Simulation summary

Compound, Symmetry, System, Theory, Remark, Result
C₁₂H₁₁N₃O₂, P1̄, -, r2SCAN+rVV10, -, modulus of rigidity 5.4 GPa; modulus of elasticity 14.3 GPa; Poisson ratio 0.32; density 1.47 g/cc; bulk modulus 11.0 GPa; elastic anisotropy index Aᵁ 5.9
aluminum monoxide, Imm2, biaxially strained by -3% in the (010) plane, LAK, -, CBM effective mass 0.66 mₑ
Ruddlesden–Popper Zr₂Ba₃O₇, -, native Zr interstitial, r2SCAN with HSE06 band edges, further charges may be stable, transition level (3+/4+) above E_v 4.02 eV; transition level (3+/4+) below E_c 0.66 eV
Cr₂OCl₄, C2/m, -, r2SCAN+U+rVV10, -, heat of formation -1.48 eV atom⁻¹
K₃Bi(101̄1) [P6₃/mmc] on top of MgO(100) [Fm3̄m], -, -, r2SCAN+rVV10, -, ideal work of separation 0.286 J/m2; minimum atom–atom distance between film and substrate 2.79 angstrom; interface dipole potential step ΔV -0.216 eV
AlGeI, Cmcm, -, r2SCAN+rVV10, -, Al 3p orbital occupancy per atom 1.7; Ge 4s orbital occupancy per atom 1.3; band center ε_4s − E_VBM of occupied Ge states -8.99 eV; Ge 4p orbital occupancy per atom 2.9; band center ε_4p − E_VBM of occupied Ge states -3.02 eV; I 5p orbital occupancy per atom 5.2
CmSb₅O₁₂, R3̄m, -, r²SCAN, -, Sb 5p orbital occupancy per atom 1.2; band center ε_5p − E_VBM of occupied Sb states -3.90 eV; O 2p orbital occupancy per atom 5.0; band center ε_2p − E_VBM of occupied O states -2.47 eV
SrCuInS3, P21/m, V on Cu's site, r2SCAN with HSE06 band edges, -, "ZPL position for hole capture by a center of charge +1 0.92 eV; reorganization energy for hole capture by the q = +1 defect 0.43 eV; ⟨ħω⟩ (h⁺ capture, initial q = +1) 32 meV; Huang–Rhys factor S (lower bound, hole capture, q = +1) 13.7; classical nonradiative hole-trapping barrier (defect charge +1 before capture) 0.14 eV; vertical emission energy for radiative hole capture by the +1 state 0.48 eV"
ZnMg₂O₃, Cc, T/K = 600, r²SCAN, -, lattice thermal conductivity (κ_l) along [100] 13 W m-1 K-1; lattice thermal conductivity along the b axis 11 W m-1 K-1; lattice thermal conductivity κ_l in the c direction 14 W m-1 K-1
As₂Te₂S, P1̄, T/K = 300, r2SCAN+rVV10, -, cubic anharmonic force as a percentage of the harmonic force at classical thermal displacements 19; percentage contribution of four-phonon processes to the scattering of heat-carrying phonons 11; percent of lattice heat conduction due to interband phonon tunneling 6
Hg₂CsBr, P2₁/m, -, r2SCAN+rVV10 shifted to the HSE06 gap, -, n(0) 2.49; electronic part of the relative permittivity (ε_el) 6.22; real part of the complex refractive index at 589 nm 3.42; long-wavelength birefringence 0.510; Δn(589 nm) 1.811; direct-transition absorption onset at α = 1 × 10⁴ cm⁻¹ 2.17 eV
CdCuBr₄, P2₁/c, -, r2SCAN+U+rVV10, -, average volume of copper atoms by Bader partitioning 12.2 Å³; average volume of cadmium atoms by Bader partitioning 16.9 Å³; average volume of bromine atoms by Bader partitioning 32.5 Å³
PdLa₂Ge₃, Imm2, -, r²SCAN, -, C11 97.0 GPa; C12 64.7 GPa; C13 62.2 GPa; C22 142 GPa; C23 55.0 GPa; C33 178 GPa
Na3Sn2ClF6, R-3c, -, r²SCAN, -, electron DOS effective mass 3.0 mₑ; N_C (300 K) 1.3e+20 cm^-3; energy of the next conduction band above the lowest one 0.00 eV; m_h 1.2 mₑ; density-of-states mass m_d* for holes 5.1 mₑ; 300 K effective density of valence-band states N_V 2.9e+20 cm^-3
Mg3Ag2Zn7, R-3m, -, r²SCAN, -, Ag 4d orbital occupancy per atom 9.9; centroid of the occupied Ag 4d PDOS (E_F = 0) -5.49 eV; Zn 3d orbital occupancy per atom 10; centroid of the occupied Zn 3d PDOS (E_F = 0) -7.92 eV
CaSr₂O₃, P3̄m1, electrons in the conduction band, r2SCAN + SOC, -, "Seebeck coefficient (1e+18 cm⁻³ doping, 600 K) -611 uV/K; Seebeck coefficient (1e+19 cm⁻³ doping, 600 K) -413 uV/K; Seebeck coefficient (1e+20 cm⁻³ doping, 600 K) -221 uV/K; Seebeck coefficient (1e+21 cm⁻³ doping, 600 K) -73 uV/K"